Computed values

Q: What does PET-OMAD-S+D3(BJ) (machine-learned potential) give for Ag$_2$Hg$_2$P$_2$Se$_3$S$_5$ in P1?
A: The unit cell volume is 294.1 Å³, the number of formula units Z is 1 and the volume per atom is 21.00 Å³.

Task: estimate the PBEsol result for Ga$_4$AlAs$_3$Sb$_2$ in Imm2.
Answer: unit cell volume 499.7 Å³ and number of atoms in the cell 20

Task: estimate the PBEsol result for tetragonal CsPbI$_3$.
Answer: unit cell volume 471.6 Å³ and number of formula units Z 2

Task: estimate the mBEEF result for BaYCuSe3 in P21/m.
Answer: unit cell volume 330.4 Å³ and number of formula units Z 2

Task: estimate the HSE06 result for Ag$_2$Te in P6$_3$/mmc.
Answer: unit cell volume (Z = 2) 153.9 Å³

Q: What does r2SCAN+D3(BJ)-ATM give for LiLa2CuO2Se2 in P-4m2?
A: The unit cell volume (8 atoms) is 145.3 Å³ and the volume per atom is 18.17 Å³.

Q: What does rev-vdW-DF2 give for (NH4)2SiF6 in I4/m?
A: The unit cell volume (34 atoms) is 285.9 Å³ and the volume per atom is 8.410 Å³.

Task: estimate the PET-OMat-S (machine-learned potential) result for Mg3Pt3Cu2 in Immm.
Answer: unit cell volume 241.1 Å³ and number of formula units Z 2

Q: What does r2SCAN give for NaHgP in P4/nmm?
A: The unit cell volume (Z = 2) is 134.5 Å³.

Q: What does r2SCAN give for Y$_{12}$MgNi$_6$ in Im$\bar{3}$?
A: The unit cell volume (38 atoms) is 935.6 Å³.

Q: What does vdW-DF3-opt1 give for Pb$_2$BaBN$_3$ in P4/mmm?
A: The unit cell volume is 131.1 Å³ and the number of formula units Z is 1.

Q: What does LAK give for Ca$_2$IrO$_4$ in I4/mmm?
A: The unit cell volume (Z = 2) is 183.7 Å³.

Task: estimate the r2SCAN result for TlNiMn$_2$O$_6$ in Immm.
Answer: unit cell volume 407.2 Å³ and number of formula units Z 4

Task: estimate the MACE-MPA-0 (machine-learned potential) result for Ga3AlPAs3 in R3m.
Answer: unit cell volume (hexagonal axes) 549.2 Å³ and number of atoms in the cell 24

Q: What does PBEsol give for Ti$_2$MoNbRu$_4$ in P4/mmm?
A: The unit cell volume (Z = 1) is 116.8 Å³.

Task: estimate the Stillinger-Weber (force field) result for Cd$_5$HgS$_4$Se$_2$ in P3m1.
Answer: unit cell volume 309.7 Å³ and number of atoms in the cell 12

Task: estimate the r2SCAN result for Ni$_3$Al$_4$ in Cmmm.
Answer: unit cell volume 181.3 Å³ and number of atoms in the cell 14

Task: estimate the r2SCAN+U result for Sr$_2$Co$_2$O$_5$ in Amm2.
Answer: unit cell volume 483.5 Å³ and number of atoms in the cell 36

Task: estimate the HSE06 result for CdSrBa₂Te₄ in Cmmm.
Answer: unit cell volume 627.2 Å³ and number of atoms in the cell 16

Task: estimate the LDA result for SnO$_2$ in P$\bar{3}$m1.
Answer: unit cell volume 38.61 Å³ and number of formula units Z 1

Task: estimate the PBEsol result for SrHI$_3$O$_9$ in P2$_1$/c.
Answer: unit cell volume 813.7 Å³ and number of formula units Z 4

Task: estimate the PBEsol result for Sn$_2$CO$_2$ in I$\bar{4}$m2.
Answer: unit cell volume (10 atoms) 142.2 Å³ and volume per atom 14.22 Å³

Q: What does r2SCAN+U give for TlBe$_2$MoF$_8$ in R$\bar{3}$?
A: The unit cell volume (hexagonal axes, Z = 3) is 503.3 Å³.

Q: What does r2SCAN give for SrAuZn2Si in Fmm2?
A: The unit cell volume (20 atoms) is 397.6 Å³.